| formula | space group | system | theory | remark | result | experiment |
|---|---|---|---|---|---|---|
| Ru₈Si | I4/mmm, No. 139 | - | PBEsol+DMFT | - | Sommerfeld constant 24.354 mJ/(mol K²) | - |
| Mg2OS | Pmmn | - | r2SCAN | - | constant-volume heat capacity (Cv, 50 K) 8.0 J/(mol K); constant-volume heat capacity (Cv, 100 K) 32.8 J/(mol K); constant-volume heat capacity (Cv, 200 K) 66.4 J/(mol K); constant-volume heat capacity (Cv, 298 K) 81.6 J/(mol K); constant-volume heat capacity (Cv, 600 K) 94.4 J/(mol K); constant-volume heat capacity (Cv, 1000 K) 97.6 J/(mol K) | - |
| Hf₁₂TlPbGe₄C₆ | P6̄, No. 174 | - | r²SCAN, harmonic | - | upper-to-lower edge frequency ratio of the lowest phonon band gap (r2SCAN, 1 if no gap) 1.16; zero-point energy (r2SCAN) 45.6 meV per atom; vib. entropy (298 K, r2SCAN) 718 J/(mol K) | - |
| non-crystalline TiO₂-SiO₂-Ta₂O₅ (37.3 mol% SiO₂ and 13 mol% Ta₂O₅, balance TiO₂) | - | - | r²SCAN+rVV10 | a learned potential made the glass | vibrational contribution to the entropy at room temperature 2.06 k_B per atom; zero-point energy 83.9 meV per atom | - |
| YAg₃Ti₄O₁₂ | Im3̄, No. 204 | - | r2SCAN | - | 50 K vibrational entropy 38 J/(mol K); 100 K vibrational entropy 128 J/(mol K); 200 K vibrational entropy 310 J/(mol K); 298 K vibrational entropy 458 J/(mol K); 600 K vibrational entropy 770 J/(mol K); 1000 K vibrational entropy 1016 J/(mol K) | - |
| Zn2InSbO6 | R3 | - | r²SCAN, harmonic, at constant volume | - | isochoric heat capacity at 298 K from r2SCAN harmonic lattice dynamics 194 J/(mol K) | - |
| LiLuScTaO6 | Pm | - | r²SCAN, harmonic, at constant volume | - | isochoric heat capacity at 298 K from r2SCAN harmonic lattice dynamics 189 J/(mol K) | - |
| 2H-niobium diselenide (NbSe2) | - | (0001) biaxial strain, ε∥ = +4.5%, ε⊥ = 0 | PBEsol+DMFT | - | Sommerfeld constant 11.367 mJ/(mol K²) | unstrained NbSe2 (P63/mmc): Sommerfeld coefficient = 20.49 mJ/(mol K²) |
| Ca₅Rh₂Sb | I4/mcm, No. 140 | - | r2SCAN | - | E_hull 0.0 meV per atom; cohesion energy 3.62 eV atom⁻¹; density of states at the Fermi energy 0.44 per eV per atom; unrenormalized Sommerfeld coefficient γ0 8.24 mJ/(mol K²); theoretical density 4.07 g/cc; formation enthalpy with spin-orbit coupling -0.635 eV atom⁻¹ | - |
| antimony trisulfide (Sb₂S₃) | P2₁/c, No. 14 | - | r²SCAN+rVV10 | - | 50 K vibrational entropy 28.5 J/(mol K); 100 K vibrational entropy 69.0 J/(mol K); 200 K vibrational entropy 133.0 J/(mol K); 298 K vibrational entropy 177.5 J/(mol K); 600 K vibrational entropy 261.0 J/(mol K); 1000 K vibrational entropy 324.0 J/(mol K) | Sb2S3 (stibnite, Pnma): standard entropy = 182 J/(mol K) (298.15 K) |
| PtO | P42/mmc | - | PET-OMAD-S (machine-learned potential) | - | lowest ω_opt(Γ) (< 0 if imaginary) 139.6 cm⁻¹; average linear CTE at room temperature 5.379 ×10⁻⁶ K⁻¹; CTE perpendicular to c at room temperature 6.219 ×10⁻⁶ K⁻¹; αc at room temperature 3.699 ×10⁻⁶ K⁻¹; Grüneisen parameter at room temperature 1.225; heat capacity Cp at room temperature 38.30 J/(mol K) | - |
| Nb₂CoSi₂(010) slab | C2/m, No. 12 | slab thickness = 5.5 Å | PBEsol+DMFT | - | Sommerfeld constant 15.845 mJ/(mol K²) | - |